Computed values

InNbS2 (P63/mmc) | DFT-r2SCAN | elastic constant (C11): 136 GPa | elastic constant (C12): 48.8 GPa | elastic constant (C13): 6.0 GPa | elastic constant (C33): 117 GPa | elastic constant (C44): 11.4 GPa
KCm2NbO6 (C2/m) | DFT-r2SCAN | electron mass (along b): 1.3 m_e | electron mass (at 19° from [101]): 18 m_e | electron mass (at 2° from [10−1]): 31 m_e
AuGa2Pd (P21/m) | DFT-r2SCAN | plasma frequency: 6.21 eV | rms Fermi velocity: 9.18 ×10⁵ m/s | resistivity times mean free path: 12.2 ×10⁻¹⁶ Ω m² | lowest plasma frequency: 5.91 eV | highest plasma frequency: 6.67 eV | resistivity times mean free path along best axis: 11.1 ×10⁻¹⁶ Ω m²
AuBa2Pt4Sn3 (P-4m2) | DFT-r2SCAN | nearest neighbours (Pt–Sn): 2.66 Å | nearest neighbours (Pt–Au): 2.75 Å | nearest neighbours (Ba–Au): 3.53 Å
CsUVCl6 (P312) | r2SCAN+U+rVV10 | mean electron effective mass: 12.00 electron masses
Hf3Te2 (I4/mmm), Pb at the Hf position (13-fold site), 1/15 substitution | DFT-r2SCAN | density of states within about 0.4 eV of the Fermi level: 0.502 states/eV per atom
Mo4Ta (I4/mmm) | DFT-r2SCAN | unscreened plasma energy of free electrons: 6.54 eV | least unscreened plasma energy over polarisations: 6.20 eV | lowest plasmon: 10.96 eV | plasmonic quality −ε1/ε2 at 633 nm: 0.05 | sunlight absorbed by an opaque piece: 35 % | daylight through a 10 nm film: 14 %
H4GeNCl3 (R3) | r2SCAN+rVV10 | onset of strong absorption (10 per μm): 3.023 eV | reflectance at 589 nm: 12.10 % | refractive index at 589 nm: 2.067 | extinction coefficient at 589 nm: 0.000 | refractive index at 193 nm: 1.871 | extinction coefficient at 193 nm: 0.591
Li3PaPu2Te6 (C2/m) | r2SCAN+rVV10 | magnetisation: 0.39 T | spin polarisation at Fermi level: 100 %
AgKPRb (Ama2) | DFT-PBEsol | calculated band gap: 1.17 eV
Cs2K3O6Pu (C2/m) | DFT-r2SCAN | electron density of states mass: 11 m_e | effective density of conduction states at 300 K: 9.4e+20 per cm³ | distance to the next conduction band of its spin: 0.00 eV | distance to the conduction bottom of the other spin: 0.17 eV | hole mass: 7.0 m_e | hole density of states mass: 9.5 m_e
F3Ti (C2/c) | GW (G₀W₀@r2SCAN) | distance between the two spins' valence tops: 6.43 eV | distance between the two spins' conduction bottoms: 0.70 eV | quasiparticle weight at valence top: 0.55 | quasiparticle weight at conduction bottom: 0.59
glassy Al–O (40 at.% Al and 60 at.% O), Yb at the Al position | DFT-HSE06 (remark: this method missed its lab check; a learned potential made the glass) | standard deviation over sites of the vertical level above valence band (charge +1 to 0): 0.61 eV | standard deviation over sites of the vertical level above valence band (charge -1 to 0): 0.39 eV
PtRhY2 (Pmc21) | DFT-r2SCAN | unscreened plasma energy of free electrons: 3.25 eV | least unscreened plasma energy over polarisations: 3.07 eV | lowest plasmon: 11.47 eV | plasmonic quality −ε1/ε2 at 633 nm: 0.01 | sunlight absorbed by an opaque piece: 44 % | daylight through a 10 nm film: 25 %
KLiTe2Zn (I-4m2) | vdW-DF3-opt2 (remark: doubtful: it includes the strain energy of another functional's geometry) | formation energy: -0.85 eV per atom
largely disordered Cu3Sr/a-HfSiO4 interface, interfacial oxygen 7 nm⁻² | r2SCAN with HSE06 band edges (remark: a learned potential made the glass; doubtful) | hole barrier: 4.916 eV
GaN2Zr4 (Cmcm), (130) surface plane | the study of adsorption in HSE06 (starting from r2SCAN's structures) | adsorption energy of O by HSE06: -3.064 eV
Er2Se4Sr (Pnma) | r2SCAN+rVV10 | volume: 26.8 Å³ per atom
Co3MgSb3V2 (Imm2) | r2SCAN with the gap of HSE06, with independent particles | film's extinction coefficient k at 365 nm: 3.27 | film's refractive index n at 365 nm: 3.65
CuAl3As2Te2 (P-4m2) | SCAN+rVV10 | formation energy: -0.46 eV per atom
C20H20N4O18Tb2 (P-1) | r2SCAN+rVV10 (remark: 4f levels left out) | calculated layer band gap: 3.70 eV | calculated layer least direct gap: 3.72 eV
AuGaInZr (Pmmm) | DFT-r2SCAN | mean Bader basin volume (Zr): 15.1 Å³ | mean Bader basin volume (Au): 23.6 Å³ | mean Bader basin volume (In): 19.2 Å³ | mean Bader basin volume (Ga): 18.4 Å³
film of Pt(001) on Y2Si2O7(110) (thortveitite structure) | r2SCAN+rVV10 with HSE06 band edges | electron barrier: 3.21 eV
FeNb3Ta4 (P4/mmm) | DFT-r2SCAN | shear modulus: 54.0 GPa | Young's modulus: 148 GPa | Poisson ratio: 0.37 | density: 12.8 g/cm³ | hydrostatic bulk modulus: 188 GPa | universal anisotropy index: 0.05